With r²SCAN+rVV10, we obtain for SnLi2Se3 [#9] a net spin moment of 0.00 μB per atom.
Calculations on RhPt3Te8 [#166] with r²SCAN+rVV10 yield a Te 5p electron count per atom (filled states) of 4.1 and a normalized first moment of the occupied Te 5p projected density of states about EF of -3.25 eV.
Calculations on Au4Ag [I4/m] with r2SCAN meta-GGA yield a near-Fermi-level density of states (DOS, window half-width ≈ 0.2 eV) of 0.258 states/eV per atom.
Calculations on YHBrI [P63mc] with HSE06+D3 yield a calculated minimum direct band gap of 4.289 eV.
With r2SCAN meta-GGA, we obtain for Sr2OI2 [#72] a mean electronic dielectric constant ε∞ of 3.652 and a static refractive index n(0) averaged over directions of 1.911.
Calculations on an atomically thin sheet of K2O (cell parameters taken from Tl2O) with r2SCAN meta-GGA yield a workfunction of 1.68 eV.
With r²SCAN+SOC, we obtain for Pt2TlSe3 [#164] (remark: The undoped crystal's own electrons and holes change the coefficient by 10 μV/K or more up to 10¹⁸ per cm³ at 600 K and up to 10¹⁹ at 900 K, and the second set's often at heavier doping and lower temperature too. Those values hang on the gap, and on giving electrons and holes the same relaxation time. r2SCAN usually makes a gap too narrow. HSE06 gives these bands a gap of 0.92 eV) an intrinsic σ/τ along the a axis at 600 K of 0.017 ×10¹⁸ per Ω m s, an intrinsic σ/τ along the a axis at 900 K of 0.29 ×10¹⁸ per Ω m s, a c-axis electrical conductivity per relaxation time σ/τ of the undoped material at 600 K of 0.030 ×10¹⁸ per Ω m s and a c-axis electrical conductivity per relaxation time σ/τ of the undoped material at 900 K of 0.48 ×10¹⁸ per Ω m s.
With r²SCAN with HSE06 band edges, we obtain for the ScH2/AlN (000-1) metal-semiconductor junction (remark: this method failed its lab check) an n-type Schottky barrier height of 2.24 eV and a p-type Schottky barrier height of 3.37 eV.